Computed values

compound; symmetry; method; result
Hf2ZrNbN4; P2/m; DFT (r2SCAN); "C44 204 GPa; C55 203 GPa; C66 163 GPa; C15 -57.3 GPa; C25 59.1 GPa; C35 3.0 GPa"
Sr₃Mg₃In₈; Immm; DFT (r2SCAN); "C11 77.7 GPa; C12 36.2 GPa; C13 21.1 GPa; C22 62.6 GPa; C23 25.7 GPa; C33 66.6 GPa"
HfZr₅Al₂; Pbam; DFT (r2SCAN); "C44 80.3 GPa; C55 80.3 GPa; C66 39.9 GPa"
TiFe₄Ga; F4̄3m; DFT (r2SCAN); "C11 239 GPa; C12 105 GPa; C44 98.3 GPa"
ZrTi₂Pd₄P₄; Pm; DFT (r2SCAN); C46 -1.7 GPa
MgZrIr₂; Fm3̄m; DFT (r2SCAN); "C11 295 GPa; C12 143 GPa; C44 110 GPa"
Ba₅AgAu₄; P4/mmm; DFT (r2SCAN); "C11 57.1 GPa; C12 22.9 GPa; C13 23.2 GPa; C33 55.3 GPa; C44 12.3 GPa; C66 12.9 GPa"
BiCoS; P2₁3; DFT (r2SCAN); "C11 232 GPa; C12 48.4 GPa; C44 68.3 GPa"
Be2Sn2As3P; C2; DFT (r2SCAN); C46 -1.4 GPa
BiN₂F₃; P2₁/m; r²SCAN+rVV10; "C44 1.7 GPa; C55 6.4 GPa; C66 1.5 GPa; C15 2.5 GPa; C25 -1.1 GPa; C35 -1.8 GPa"
Y5ScMg4; P4/mmm; DFT (r2SCAN); "C11 63.1 GPa; C12 29.3 GPa; C13 39.5 GPa; C33 55.1 GPa; C44 46.8 GPa; C66 37.2 GPa"
Sr₂FeScO₅; Cmc2₁; r²SCAN+U and HSE06; "C44 64.5 GPa; C55 56.3 GPa; C66 73.4 GPa"